First-principles data

Formula & Symmetry & Case & Method & CBM effective mass [m₀] & measured \\
\hline
wurtzite zinc monoxide & P63mc & biaxially strained by +2.4% in the (0001) plane & DFT-r2SCAN & 0.19 & unstrained ZnO (wurtzite, P63mc): electron mass 0.24 m_e \\